Computed values

According to DFT-HSE06, yttrium orthovanadate [P4/nbm] has a computed band gap of 3.76 eV. In experiments on YVO4 (I41/amd), the band gap is 3.8 eV.
According to OFR2, 1T-PtS2 [P-3m1] has a computed least direct gap of 1.03 eV.